Computed values

Calculations on Nb2Fe2BaO9 in Fmm2, orthorhombic with HSE yield a calculated band gap of 2.63 eV.
Calculations on ZnLi4Ge2Te3S4 in Cc, monoclinic with r2SCAN+rVV10 yield a calculated band gap of 2.09 eV.